First-principles data

## Ta5ZrC3 (P3m1)
PBEsol results
volume: 14.0 Å³ per atom

## BaSr$_3$Mn$_4$O$_{12}$ (P$\bar{6}$m2)
r2SCAN+U results
electron density of states mass: 5.3 m_e
effective density of conduction states at 300 K: 3e+20 per cm³
distance to the next conduction band of its spin: 0.00 eV
hole mass: 2.1 m_e
hole density of states mass: 1.9 m_e
effective density of valence states at 300 K: 6.4e+19 per cm³

## MnAuSn2 (P-3m1)
r2SCAN results
states at the Fermi level per eV per atom of its element (Mn 3d): 0.36
states at the Fermi level per eV per atom of its element (Au 5d): 0.095
states at the Fermi level per eV per atom of its element (Sn 5s): 0.071
states at the Fermi level per eV per atom of its element (Sn 5p): 0.35

## SrAu$_4$In (F$\bar{4}$3m)
PBEsol results
bulk modulus: 99 GPa

## K$_3$RhF$_6$ (C2/m)
r2SCAN results
electron density of states mass: 12 m_e
effective density of conduction states at 300 K: 1.1e+21 per cm³
distance to the next conduction band: 0.01 eV
hole mass: 45 m_e
hole density of states mass: 43 m_e
effective density of valence states at 300 K: 7e+21 per cm³

## Pb4Sn3Te7 (R3m), -2.4% biaxial strain in the (0001) plane
PBEsol results
volume: 31.7 Å³ per atom

## Ti$_2$MoRu (P4/mmm)
r2SCAN results
remark: metallic, and in good metals electrons carry most of the heat
bulk over shear modulus: 2.61
longitudinal sound speed: 6.17 km/s
transverse sound speed: 3.11 km/s
mean sound speed: 3.49 km/s
Debye temperature: 421 K
minimum lattice thermal conductivity: 1.1 W/(m K)

## TaMo$_2$Se$_6$ (Cm)
r2SCAN+D3(BJ) results
shortest distance from Se to its first shell of neighbours: 2.515 Å
longest distance from Se to its first shell of neighbours: 2.582 Å

## RuSbAs (Pmn2$_1$)
r2SCAN results
highest polar longitudinal frequency: 298 cm-1

## C$_8$H$_{18}$O$_{12}$U (P$\bar{1}$)
r2SCAN+rVV10 results
bulk over shear modulus: 1.90
longitudinal sound speed: 3.37 km/s
transverse sound speed: 1.87 km/s
mean sound speed: 2.09 km/s
Debye temperature: 296 K
minimum lattice thermal conductivity: 0.90 W/(m K)

## monoclinic Y$_2$O$_3$
r2SCAN shifted to the HSE06 gap results
refractive index at long wavelengths: 1.95
electronic permittivity: 3.79
refractive index at 589 nm: 1.98
birefringence at long wavelengths: 0.039
birefringence at 589 nm: 0.042
Abbe number: 46
experiment: refractive index 1.97 (B, at 589 nm); Y2O3 (Ia-3): electronic permittivity 3.64

## Pd$_6$Cu$_5$Bi (Cmmm)
r2SCAN results
mean interband ε2 from 800 to 2500 nm: 38